Q: What does PET-MAD-S 1.6+D3(BJ) (machine-learned potential) give for monoclinic Bi₅SbTe₉ in Cm, #8?
A: The conventional cell volume is 1041 Å³, the number of formula units Z is 2 and the volume per atom is 34.69 Å³.

Q: What does rev-vdW-DF2 give for RhBi in P6/mmm?
A: The conventional cell volume is 130.7 Å³ and the number of atoms in the cell is 6.

Q: What does GGA-PBEsol give for orthorhombic SnSSe in I2₁2₁2₁, #24?
A: The conventional cell volume (12 atoms) is 347.5 Å³.

Q: What does r²SCAN give for orthorhombic Ba₂Bi₂OSe₄ in P2₁2₁2₁, #19?
A: The conventional cell volume (Z = 4) is 1090 Å³.

Q: What does HISS give for In3AlP2Sb2 in P3m1?
A: The conventional cell volume (8 atoms) is 225.5 Å³ and the volume per atom is 28.19 Å³.

Task: estimate the GGA-PBEsol result for tetragonal LiGa₃As₂Se₂ in P-4m2, #115.
Answer: conventional cell volume 182.3 Å³ and number of formula units Z 1

Q: What does r²SCAN give for Cu2ScSe3 in C2/m?
A: The conventional cell volume is 503.0 Å³ and the number of atoms in the cell is 24.

Q: What does SevenNet-0 (machine-learned potential) give for monoclinic Ag₂Cu₃Al₅ in C2/m, #12?
A: The conventional cell volume (20 atoms) is 312.2 Å³ and the volume per atom is 15.61 Å³.

Task: estimate the r2SCAN0 result for orthorhombic Y₃GaO₆ in Cmc2₁, #36.
Answer: conventional cell volume (Z = 4) 523.2 Å³

Task: estimate the GGA-PBEsol result for rock-salt VC in Fm-3m.
Answer: conventional cell volume 69.87 Å³, number of formula units Z 4 and volume per atom 8.733 Å³

Task: estimate the r²SCAN result for tetragonal CaHfN₂ in P4/nmm, #129.
Answer: conventional cell volume 125.6 Å³ and number of atoms in the cell 8

Task: estimate the PET-OMat-S (machine-learned potential) result for tetragonal Cu₂AlBSe₄ in I-4, #82.
Answer: conventional cell volume 314.7 Å³ and number of atoms in the cell 16

Q: What does r²SCAN give for monoclinic Sr₂Pd₆AuGe in C2/m, #12?
A: The conventional cell volume is 420.4 Å³, the number of atoms in the cell is 20 and the volume per atom is 21.02 Å³.

Task: estimate the GGA-PBEsol result for rhombohedral MnNi₄ in R-3m, #166.
Answer: conventional cell volume (hexagonal axes) 154.8 Å³ and number of atoms in the cell 15

Q: What does HSE06 give for trigonal BaCa₂ScTi₂O₉ in P-3m1, #164?
A: The conventional cell volume is 186.0 Å³, the number of atoms in the cell is 15 and the volume per atom is 12.40 Å³.

Task: estimate the PET-MAD-S 1.6 (machine-learned potential) result for monoclinic PbCdSn₂Se₂S₂ in C2/m, #12.
Answer: conventional cell volume (Z = 2) 409.5 Å³

Task: estimate the TM result for cubic Ti₃HfO in Pm-3m, #221.
Answer: conventional cell volume (5 atoms) 75.13 Å³ and volume per atom 15.03 Å³

Task: estimate the r2SCAN+D3(BJ)-ATM result for hexagonal Mg₂IrAl₃ in P6₃/mmc, #194.
Answer: conventional cell volume 197.2 Å³ and number of formula units Z 2

Task: estimate the HSE06+D3 result for TlYSe2 in Fd-3m.
Answer: conventional cell volume 1763 Å³ and number of atoms in the cell 64

Task: estimate the r2SCAN+U result for FeOF in Pnma.
Answer: conventional cell volume (Z = 4) 144.4 Å³

Task: estimate the GGA-PBEsol result for tetragonal WCrO₆ in P42₁2, #90.
Answer: conventional cell volume (16 atoms) 210.2 Å³

Task: estimate the revPBE+D3(BJ) result for hexagonal Ga₂TeSe in P-6m2, #187.
Answer: conventional cell volume 212.5 Å³ and number of formula units Z 2

Task: estimate the r²SCAN result for monoclinic GdWO₄Cl in C2/m, #12.
Answer: conventional cell volume (28 atoms) 502.3 Å³

Q: What does GGA-PBEsol give for orthorhombic nickel molybdate in Cmcm, #63?
A: The conventional cell volume is 294.0 Å³ and the number of atoms in the cell is 24.

Task: estimate the PET-OMAD-S (machine-learned potential) result for tetragonal HfNbCu₂Si₄ in P4mm, #99.
Answer: conventional cell volume (Z = 1) 114.4 Å³

Q: What does r²SCAN give for tetragonal BeZn₃Te₄ in I-42m, #121?
A: The conventional cell volume (16 atoms) is 431.4 Å³ and the volume per atom is 26.96 Å³.

Task: estimate the AM05 result for SnSiAs2 in I-42d.
Answer: conventional cell volume (16 atoms) 372.1 Å³

Task: estimate the BEEF-vdW result for cubic CuFe₂Si in Fm-3m, #225.
Answer: conventional cell volume (16 atoms) 178.6 Å³

Q: What does PET-OMat-S (machine-learned potential) give for rhombohedral Sc₂InYN₄ in R3m, #160?
A: The conventional cell volume (hexagonal axes, Z = 3) is 304.2 Å³.

Q: What does PET-MAD-S 1.6 (machine-learned potential) give for Ga2Al2PBi3 in R3m?
A: The conventional cell volume (hexagonal axes, 24 atoms) is 702.0 Å³.

Task: estimate the MS1 result for Co2ZrSi2 in I4/mmm.
Answer: conventional cell volume (10 atoms) 132.2 Å³

Q: What does GGA-PBEsol give for tetragonal cadmium sulfate in I-4, #82?
A: The conventional cell volume (Z = 2) is 213.1 Å³.